Computed values

We ran HSE06 on K<sub>5</sub>SiO<sub>4</sub>(OH) (C2/m, No. 12) and found that its calculated E<sub>g</sub>^dir is 4.84 eV and its bandgap calculated with spin–orbit coupling (SOC) is 4.77 eV. When Cr(SeO<sub>3</sub>)F (P-1, No. 2) is calculated with HSE06, the calculated E<sub>g</sub>^dir is 4.20 eV. When ZrSn<sub>2</sub>O<sub>6</sub> (P-31m, No. 162) is calculated with HSE06, the calculated E<sub>g</sub>^dir is 5.02 eV. We ran HSE06 on CsRb<sub>2</sub>PdCl<sub>5</sub> (P4/mbm, No. 127) and found that its calculated E<sub>g</sub>^dir is 3.42 eV and its bandgap calculated with spin–orbit coupling (SOC) is 3.32 eV. We ran r²SCAN on BaNiUS<sub>4</sub> (P-1, No. 2) and found that its calculated E<sub>g</sub>^dir is 0.23 eV and its bandgap calculated with spin–orbit coupling (SOC) is 0.14 eV. When Ba<sub>2</sub>AlAsSe<sub>5</sub> (Pnma, No. 62) is calculated with r2SCAN+rVV10, the calculated E<sub>g</sub>^dir is 2.44 eV. We ran HSE06 on CrV2O4 (I41/a) and found that its calculated E<sub>g</sub>^dir is 2.17 eV. In the lab, Bi2Se3 (R-3m) shows a band gap of 0.27 eV (tetradymite, 298 K). When rhombohedral Bi<sub>2</sub>Se<sub>3</sub> (R-3m, No. 166) is calculated with OFR2, the calculated E<sub>g</sub>^dir is 0.46 eV. We ran HSE06 on KYThTiO<sub>6</sub> (P4/nmm, No. 129) and found that its calculated E<sub>g</sub>^dir is 3.56 eV. We ran HSE06 on Tl2BaFe3F12 (C2/m) and found that its calculated E<sub>g</sub>^dir is 1.22 eV and its bandgap calculated with spin–orbit coupling (SOC) is 1.22 eV. When Al<sub>5</sub>As<sub>3</sub>S<sub>3</sub> (Pmm2, No. 25) is calculated with HSE06, the calculated E<sub>g</sub>^dir is 2.30 eV. We ran HSE06 on Y<sub>4</sub>O(NO<sub>3</sub>)(OH)<sub>9</sub> (P2<sub>1</sub>, No. 4) and found that its calculated E<sub>g</sub>^dir is 5.37 eV and its bandgap calculated with spin–orbit coupling (SOC) is 5.28 eV. We ran HSE06 on RbLiReCl<sub>6</sub> (P-31c, No. 163) and found that its calculated E<sub>g</sub>^dir is 3.12 eV. We ran HSE06 on TlBO<sub>2</sub> (P4<sub>1</sub>, No. 76) and found that its calculated E<sub>g</sub>^dir is 3.79 eV, its bandgap calculated with spin–orbit coupling (SOC) is 3.65 eV and its calculated direct gap E<sub>g</sub>,dir with spin-orbit coupling included is 3.66 eV. When Ba<sub>4</sub>SrU<sub>3</sub>O<sub>12</sub> (C2, No. 5) is calculated with HSE06, the calculated E<sub>g</sub>^dir is 1.97 eV. When Mg<sub>2</sub>UTeO<sub>8</sub> (Cmmm, No. 65) is calculated with HSE06, the calculated E<sub>g</sub>^dir is 3.42 eV, the bandgap calculated with spin–orbit coupling (SOC) is 3.11 eV and the calculated direct gap E<sub>g</sub>,dir with spin-orbit coupling included is 3.23 eV. When BaSi4O9 (P321) is calculated with GW (G0W0@r2SCAN), the calculated E<sub>g</sub>^dir is 7.85 eV, the spectral weight of the quasiparticle peak at the VBM is 0.81, the CBM quasiparticle weight Z is 0.87, the bandgap calculated with spin–orbit coupling (SOC) is 7.85 eV and the calculated direct gap E<sub>g</sub>,dir with spin-orbit coupling included is 7.85 eV. When Li3TiV3O8 (C2/m) is calculated with HSE06, the calculated E<sub>g</sub>^dir is 2.77 eV. When Bi<sub>2</sub>ZnMnO<sub>6</sub> (R3, No. 146) is calculated with HSE06, the calculated E<sub>g</sub>^dir is 2.67 eV and the bandgap calculated with spin–orbit coupling (SOC) is 2.50 eV. We ran HSE06 on CeTiF<sub>6</sub> (Immm, No. 71) and found that its calculated E<sub>g</sub>^dir is 3.12 eV. We ran HSE06 on ordered MgSe<sub>0.2</sub>S<sub>0.8</sub> (I4/mmm, No. 139) and found that its calculated E<sub>g</sub>^dir is 3.69 eV and its bandgap calculated with spin–orbit coupling (SOC) is 3.46 eV. When Ba2SiO2S2 (P21/m) is calculated with r²SCAN, the calculated E<sub>g</sub>^dir is 3.65 eV. When Co(SH)S (P2<sub>1</sub>/m, No. 11) is calculated with HSE06, the calculated E<sub>g</sub>^dir is 2.11 eV and the bandgap calculated with spin–orbit coupling (SOC) is 1.93 eV. When Cs<sub>2</sub>YbMgAs<sub>2</sub> (P-4m2, No. 115) is calculated with HSE06, the calculated E<sub>g</sub>^dir is 1.32 eV, the bandgap calculated with spin–orbit coupling (SOC) is 0.78 eV and the calculated direct gap E<sub>g</sub>,dir with spin-orbit coupling included is 0.80 eV. We ran HSE06 on C<sub>12</sub>H<sub>10</sub>Cl<sub>2</sub>N<sub>2</sub> (P2<sub>1</sub>/c, No. 14) and found that its calculated E<sub>g</sub>^dir is 4.03 eV and its bandgap calculated with spin–orbit coupling (SOC) is 4.03 eV. When NaGaSiF<sub>6</sub> (P312, No. 149) is calculated with HSE06, the calculated E<sub>g</sub>^dir is 6.31 eV and the bandgap calculated with spin–orbit coupling (SOC) is 6.16 eV. We ran HSE06 on Ce<sub>2</sub>GeCl<sub>2</sub> (P-3m1, No. 164) and found that its calculated E<sub>g</sub>^dir is 0.86 eV. We ran HSE06 on FeInO<sub>3</sub> (R-3, No. 148) and found that its calculated E<sub>g</sub>^dir is 3.59 eV. When half-Heusler TiPtGe is calculated with GW (G0W0@r2SCAN), the calculated E<sub>g</sub>^dir is 2.06 eV, the spectral weight of the quasiparticle peak at the VBM is 0.72, the CBM quasiparticle weight Z is 0.69, the bandgap calculated with spin–orbit coupling (SOC) is 1.06 eV and the calculated direct gap E<sub>g</sub>,dir with spin-orbit coupling included is 1.98 eV. We ran HSE06 on K2Ac2IrO7 (R-3c) and found that its calculated E<sub>g</sub>^dir is 1.94 eV. When CsAg<sub>2</sub>F<sub>7</sub> (C2/c, No. 15) is calculated with HSE06, the calculated E<sub>g</sub>^dir is 3.09 eV and the bandgap calculated with spin–orbit coupling (SOC) is 3.03 eV. We ran r²SCAN on SrAlSiN<sub>3</sub> (P2<sub>1</sub>, No. 4) and found that its calculated E<sub>g</sub>^dir is 3.98 eV.